Ga4 Ge3 Mg1 Sr2 (P-4m2, tetragonal) by r²SCAN -> volume of the conventional unit cell (10 atoms) 224.3 Å³
beta-gallium(II) sulfide (P63/mmc, hexagonal) by rev-vdW-DF2 -> volume of the conventional unit cell (Z = 4) 173.4 Å³
Ba4 Bi2 Ca1 N2 Sr1 (Cmmm, orthorhombic) by SOGGA -> volume of the conventional unit cell 602.8 Å³, number of formula units Z 2, volume per atom 30.14 Å³
Bi1 O6 Pb1 Y1 Zr1 (R3, rhombohedral) by r2SCAN+rVV10 -> volume of the conventional unit cell (hexagonal axes, 30 atoms) 449.1 Å³
Cu2SiSSe2 (Cmc21) by HSE -> volume of the conventional unit cell (Z = 4) 475.6 Å³
K2InH5 (P4/mmm) by LDA -> volume of the conventional unit cell (Z = 1) 128.5 Å³
Ge3 Ni5 (C2/c, monoclinic) by r²SCAN -> volume of the conventional unit cell (Z = 4) 387.5 Å³
Ag3 Cu1 O2 (R-3m, rhombohedral) by LDA -> volume of the conventional unit cell (hexagonal axes) 276.7 Å³, number of formula units Z 3
RuAsTe (P21/c) by r²SCAN -> volume of the conventional unit cell 239.2 Å³, number of formula units Z 4
ScAgO2 (P63/mmc) by GGA-PBEsol -> volume of the conventional unit cell (Z = 2) 109.0 Å³
tetragonal Mn2B (I4/mcm) by B3LYP -> volume of the conventional unit cell 136.7 Å³, number of formula units Z 4
ordered PtTeS0.25Se0.75 (Cm, monoclinic) by rVV10 -> volume of the conventional unit cell 575.5 Å³, number of atoms in the cell 24, volume per atom 23.98 Å³